First-principles data

Q: What does r2SCAN give for Cu2In2Se3S (space group C2)?
A: The m$_h$* (19° from c*) is 0.71 m₀, the m$_h$* along b is 0.92 m₀ and the hole mass 19° off the a-axis is 1.1 m₀.